r²SCAN+rVV10 run on hexagonal Al5C3N(0001)/rhombohedral ZnTiO3(0001) interface finished: work of separation (WoS) = 1.11 J m⁻², smallest cross-interface atomic separation = 1.98 angstrom, interfacial dipole energy = -0.266 eV
r²SCAN+rVV10 run on CdC4N2H4Cl2 (space group #12) finished: b-axis hole effective mass = 1.2 m_e, hole effective mass at 3° from the c* axis = 1.5 m_e, hole effective mass at 3° from the a axis = 8.6 m_e
r²SCAN+U run on CaV(CO3)2 (space group R-3), at 300 K finished: phononic part of the thermal conductivity for heat flow along the crystallographic a axis = 7.8 W m-1 K-1, b-direction phonon thermal conductivity kph = 7.8 W m-1 K-1, κph ∥ c = 6.5 W m-1 K-1
r²SCAN+U run on Mg3Co3(AsO4)4 (space group P21/c) finished: bulk modulus = 69 GPa
r2SCAN meta-GGA run on TiSnO4 (space group I41md) finished: temperature coefficient of the valence band edge at room temperature (fixed lattice) = 0.21 meV/K, fixed-lattice zero-point renormalisation of the valence band edge = 236 meV, phonon-induced shift of the valence band top at room temperature in a fixed cell = 264 meV
r2SCAN meta-GGA run on Zn2PtNi2 (space group #12) finished: Zn quadrupolar coupling constant CQ (absolute value) = 8.01 MHz, Zn NQR frequency ν_NQR (highest line) = 2.37 MHz
r²SCAN+rVV10 run on C11H12CoN2O4 (space group #2) finished: net magnetization = 0.00 Bohr magnetons per atom
r2SCAN meta-GGA run on Co6Ni5Te2 (space group P4mm) (remark: with spin-orbit coupling) finished: energy relative to competing phases = 72 meV atom⁻¹
r²SCAN+rVV10 run on C8H23Cl2N3V (space group #9) finished: mean atomic volume = 9.6 Å³ per atom
r²SCAN+U run on Sc3MoO6 (space group R-3), at 600 K finished: phonon frequency below which 50% of the heat is carried for a grain size of 100 nm = 96 cm-1, phonon frequency below which 90% of the heat is carried for a grain size of 100 nm = 253 cm-1
r2SCAN meta-GGA run on ZrAgGe2O7 (space group #5) finished: principal EFG component Vzz at the Ge site = 3.44 ×10²¹ V/m², asymmetry parameter η of the Ge EFG tensor = 0.32, Ge quadrupolar coupling constant CQ (absolute value) = 16.3 MHz, Ge NQR frequency ν_NQR (highest line) = 2.70 MHz
r²SCAN+rVV10 run on C26H38N6Ni (space group #12) finished: number of 2p electrons per carbon atom in filled states = 2.9, occupied C 2p band centre relative to the VBM = -5.07 eV
r²SCAN+D3(BJ)-ATM run on wurtzite-derived ZnSiN2 finished: static dielectric constant = 9.2
r²SCAN+rVV10 run on Rb3Nb6SBr17 (space group C2/c) finished: energy above the convex hull = 0.0 meV atom⁻¹, cohesive energy Ec = 3.99 eV atom⁻¹, calculated density = 4.87 g cm⁻³
r2SCAN meta-GGA run on Ga2In2Ca3 (space group #12) finished: interband part of Im ε(ω) at a photon energy of 3 eV = 8.3, interband part of Im ε(ω) at a photon energy of 5 eV = 6.1
r2SCAN meta-GGA run on Zn2PdRh2NiMg2 (space group #115) finished: number of 3d electrons per zinc atom in filled states = 10, occupied Zn 3d band center relative to the Fermi level = -6.82 eV